We ran PBE electron-phonon scattering with PBE bands corrected to HSE06, in an energy-diffusion equation on a 22 µm thick 3C-GaN layer doped at 2 × 10¹⁵ cm⁻³ and found that its electron drift velocity under breakdown conditions is 1.19 10⁷ cm/s.